DFT results

Q: What does DFT-LDA give for CuAu-I ordered InGaAs2 (P-4m2)?
A: The unit cell volume (4 atoms) is 100.6 Å³.

Task: estimate the DFT (PBEsol) result for Ta2BeNb3 (R-3m).
Answer: cell volume (hexagonal axes) 297.3 Å³, number of atoms in the cell 18 and volume per atom 16.52 Å³

Q: What does DFT-LDA give for ZrTaHf2 (Fm-3m)?
A: The conventional cell volume is 311.3 Å³ and the number of atoms in the cell is 16.

Q: What does SCAN+rVV10 give for Au (Im-3m)?
A: The unit cell volume is 33.84 Å³ and the number of atoms in the cell is 2.

Q: What does PBE+D3 give for MgBr2 (R-3m)?
A: The conventional cell volume (hexagonal axes, Z = 3) is 244.0 Å³.

Task: estimate the HSE12 result for MgCd3O4 (P-43m).
Answer: volume of the unit cell 119.6 Å³ and number of formula units Z 1

Task: estimate the r²SCAN+D3(BJ)-ATM result for In2AlAs3 (P6_3mc).
Answer: volume of the conventional unit cell (Z = 2) 314.7 Å³

Q: What does PW91 give for InGaSb2 (P4/mmm)?
A: The unit cell volume is 104.9 Å³, the number of formula units Z is 1 and the volume per atom is 26.21 Å³.

Q: What does rVV10 give for CuSiTe3 (R-3)?
A: The conventional cell volume (hexagonal axes) is 803.3 Å³ and the number of atoms in the cell is 30.

Q: What does MACE-MPA-0 (machine-learned potential) give for GeBi2Se2Te2 (Pmm2)?
A: The cell volume V (Z = 2) is 449.0 Å³.

Q: What does MS0 give for Sr2PdPt (R3m)?
A: The cell volume (hexagonal axes) is 400.3 Å³, the number of atoms in the cell is 12 and the volume per atom is 33.36 Å³.

Q: What does optB88-vdW give for CS2 (Cmce)?
A: The unit cell volume is 301.5 Å³, the number of atoms in the cell is 12 and the volume per atom is 25.12 Å³.

Q: What does r2SCAN meta-GGA give for Lu5ScAl2N (I4mm)?
A: The unit cell volume is 390.1 Å³, the number of formula units Z is 2 and the volume per atom is 21.67 Å³.

Task: estimate the DFT (PBEsol) result for Gd2CoAl4Ge2 (I4/mmm).
Answer: conventional cell volume (Z = 2) 327.3 Å³ and volume per atom 18.19 Å³

Q: What does r²SCAN+U give for Li2Be2MnAl2O7 (P3m1)?
A: The unit cell volume (14 atoms) is 114.8 Å³.

Q: What does HSE06 hybrid DFT give for Sn7C (Pm)?
A: The cell volume (Z = 1) is 235.2 Å³ and the volume per atom is 29.39 Å³.

Task: estimate the r²SCAN+D4 result for Ge5S6 (C2/m).
Answer: cell volume (44 atoms) 1118 Å³

Q: What does BEEF-vdW give for Cd5ZnS4Se2 (Pmm2)?
A: The conventional cell volume is 321.0 Å³ and the number of atoms in the cell is 12.

Q: What does BEEF-vdW give for CaMgAu2Si (I-4m2)?
A: The volume of the unit cell (10 atoms) is 214.8 Å³ and the volume per atom is 21.48 Å³.

Q: What does SevenNet-l3i5 (machine-learned potential) give for VRhTe (F-43m)?
A: The unit cell volume is 236.5 Å³ and the number of atoms in the cell is 12.

Task: estimate the r2SCAN meta-GGA result for Fe12SiB5 (Immm).
Answer: cell volume V (Z = 2) 347.8 Å³

Q: What does r²SCAN+rVV10 give for Ti2NbSn (P4_2/mmc)?
A: The unit-cell volume is 145.1 Å³ and the number of formula units Z is 2.

Task: estimate the rev-vdW-DF2 result for PdTeBr (C2/m).
Answer: volume of the unit cell (Z = 4) 311.7 Å³ and volume per atom 25.98 Å³

Task: estimate the MS-B86bl result for RhAuCu4 (F-43m).
Answer: unit cell volume 304.4 Å³ and number of formula units Z 4